Within r²SCAN, Al1 Ga6 Zn2 [R3] is found to have a ΔEf of 0.11 eV atom⁻¹.
Hf3RhZn2 [P4/mmm] was studied in r²SCAN, where its number of electrons in occupied 5d states per Hf atom equals 3.3, its band center ε_5d − EF of occupied Hf states equals -2.45 eV, its number of electrons in occupied 4d states per Rh atom equals 8.3, its band center ε_4d − EF of occupied Rh states equals -3.39 eV, its number of electrons in occupied 3d states per Zn atom equals 9.9 and its band center ε_3d − EF of occupied Zn states equals -7.58 eV.
Ga3 O9 Sc1 Y2 [P63] was studied in MACE-MPA-0 (machine-learned potential), where its S-wave velocity of the polycrystalline material equals 3.819 km/s and its Debye temperature derived from elastic moduli equals 551.1 K.
Within r2SCAN+U, O10 Sc1 U3 [P-1] is found to have a theoretical minimum direct band gap of 1.33 eV and a theoretical electronic band gap Eg with SOC included of 1.01 eV.
Cu2 Hg1 S1 Se3 Si1 [Cm] was studied in r²SCAN, where its minimum site-exchange energy of two unlike atoms equals 0.35 eV.
Within HSE, La2 O13 Te5 [P-1] is found to have a theoretical energy gap of 4.35 eV.
Within r²SCAN, Au3 V2 [P4/nmm] is found to have a number of electrons in occupied 3d states per V atom of 3.9, a band center ε_3d − EF of occupied V states of -1.68 eV, a number of electrons in occupied 5d states per Au atom of 9.6 and a band center ε_5d − EF of occupied Au states of -5.16 eV.
Within r²SCAN, B7 Cs1 Li4 Na2 O14 [P-1] is found to have an electron effective mass at 21° from the b axis of 0.65 m_0, an electron effective mass along a direction 12° from [100] of 0.73 m_0 and an effective mass of electrons at an angle of 16° to [111] of 0.79 m_0.
defect chalcopyrite mercury gallium telluride (at a temperature of 300 K) was studied in r2SCAN+rVV10, where its lattice contribution to the thermal conductivity parallel to a equals 1.9 W/(m K), its b-axis lattice thermal conductivity equals 1.9 W/(m K) and its lattice thermal conductivity along [001] equals 1.9 W/(m K).
C6H9IS3 [P-1] was studied in r2SCAN+rVV10, where its elastic modulus c44 equals 5.7 GPa, its elastic modulus c55 equals 2.3 GPa, its elastic modulus c66 equals 10.6 GPa, its elastic modulus c14 equals -0.3 GPa, its elastic modulus c15 equals 0.4 GPa and its elastic modulus c16 equals -3.3 GPa.
Within r²SCAN, Cd1 Mg1 Te2 [P-4m2] (at 1 gigapascals) is found to have a lowest zone-center optical phonon frequency (negative if imaginary) of 42.28 cm^-1, an isotropic average of the lattice thermal conductivity tensor at room temperature of 5.639 W/(m K), a κL perpendicular to c at room temperature of 5.800 W/(m K), a c-axis phonon thermal conductivity κph at room temperature of 5.316 W/(m K) and an orientation-averaged phonon thermal conductivity at room temperature for isotopically pure material of 5.766 W/(m K).
Ga1 In1 O3 [Cmc21] (+1.5% [100] uniaxial strain) was studied in r2SCAN+D4, where its theoretical energy gap equals 2.14 eV. When unstrained Ga1 In1 O3 (β-Ga2O3 type, C2/m) is measured, the band gap is 3.3 eV (approximate).
a LaOI/GaTe heterobilayer was studied in r2SCAN+rVV10, where its Eb equals 10.4 meV/Å², its van der Waals gap equals 3.91 angstrom and its potential step due to the interface dipole equals -0.0523 eV.
F-43m CuCl(110) on F-43m SiGe(110) was studied in r2SCAN+rVV10 with HSE06 band edges (remark: this method missed its lab check), where its valence band offset ΔEv (positive if lower in the substrate) equals -2.21 eV.
Within WC, nickel metasilicate (NiSiO3) [R-3] is found to have a theoretical energy gap of 0.99 eV.
a-Si23.4P5.8Ca4.8O66 was studied in r2SCAN+rVV10 (remark: a learned potential made the glass), where its average BEC of Ca equals 2.36 e, its average BEC of O equals -1.62 e, its average BEC of P equals 3.41 e and its average BEC of Si equals 3.25 e.
F4 La2 Te1 [R-3m] was studied in r²SCAN, where its E above hull equals 0.0 meV/atom, its atomization energy per atom equals 5.85 eV atom⁻¹, its theoretical density equals 6.31 g cm⁻³ and its spin-orbit-corrected formation energy per atom equals -3.903 eV atom⁻¹.
Ir1 Pt4 Rh5 [P4/mmm] was studied in r²SCAN, where its ΔEf equals -0.03 eV atom⁻¹.
F-43m TbNiSb(100) on P4/nmm NaMgAs(001) was studied in r2SCAN+rVV10, where its interface separation energy equals 1.12 J m⁻², its closest atomic contact across the interface equals 2.48 angstrom and its interface dipole potential step ΔV equals 2.28 eV.
Zn at the Cu position (Zn(Cu)) in copper germanium sulfide (Cu2GeS3) [Imm2] (site fraction 1/10) was studied in r²SCAN, where its cell length a equals 3.852 angstrom, its unit cell dimension b equals 11.10 angstrom, its unit cell dimension c equals 5.209 angstrom, its avg. dopant–NN distance (4 neighbors) equals 2.342 angstrom and its lattice volume change on a per-atom basis equals 1.387 %.
Within r2SCAN+U+rVV10, Cl8 Co2 K1 Tl3 [P-3m1] is found to have an atomic volume of 29.6 Å³ per atom.
Within r2SCAN+U, fresnoite-type Cs2V3O8 is found to have a shear modulus of 21.6 GPa, a Young modulus of 55.4 GPa, a negative ratio of transverse to axial strain of 0.29, a theoretical density of 3.75 g cm⁻³, a bulk modulus (K) of 35.8 GPa and an AU of 1.4.
Within r²SCAN, Ca at the Al position (Ca(Al)) in a-Al2HfO5 (avg. over sites) (remark: the same calculation in HSE06 failed its lab check; a learned potential made the glass) is found to have a (0/-) acceptor level above the valence band of 0.36 eV.
Within LDA (VWN), titanium monosulfide (TiS) [P-6m2] is found to have a density of states N(E) averaged over approximately EF ± 0.2 eV of 0.202 states/eV per atom and a ⟨vF⟩ of 2.190 10⁵ m/s.